DFT results

formula & space group & functional & remark & net magnetic moment [μB/formula unit] \\
\hline
KLaF4 & P-6 & PBEsol & - & 0.00 \\
monoclinic YAuSe$_2$ & C2/m, no. 12 & r2SCAN+rVV10 & - & 0.00 \\
Ti3NiAl2N & Fd-3m & r2SCAN & - & 0.00 \\
orthorhombic Fe$_2$Pd$_3$Pt$_3$ & Fmmm, no. 69 & LDA & - & 0.00 \\
orthorhombic HfCrFe & Imma, no. 74 & r2SCAN & - & 1.8 \\
L12 Fe$_3$Ga & Pm-3m, no. 221 & optB88-vdW+SOC & - & 6.87 \\
Bi2PoTe2 & R-3m & r2SCAN+D4 & - & 0.00 \\
hexagonal Y$_3$Mg$_4$ & P6$_3$/m, no. 176 & r2SCAN & - & 0.29 \\
SrRuF6 & P-1 & r2SCAN & the magnetic order is undecided & 0.00 \\
KBa4Bi3O & I4/mcm & PBE & - & 0.00 \\
tetragonal Co$_{12}$Pd$_4$N$_3$ & I4/mmm, no. 139 & r2SCAN & - & 23.22 \\
RuScMg2O6 & C2, No. 5 & r2SCAN & - & 0.00 \\